Computed values

intermetallic CaMgZnBi2 (P3m1, No. 156) by HSE06+D3 -> unit-cell volume 134.3 Å³, number of formula units Z 1
Ga4LuIn3O12 (R3) by SevenNet-l3i5 (machine-learned potential) -> unit cell volume (hexagonal axes) 724.4 Å³, number of formula units Z 3
Sn2SiGe3 (Imm2, No. 44) by HSE -> volume of the conventional unit cell (Z = 2) 314.0 Å³
SnPbGe10 (tin lead germanide) (Cm, No. 8) by r²SCAN -> volume of the unit cell (24 atoms) 607.0 Å³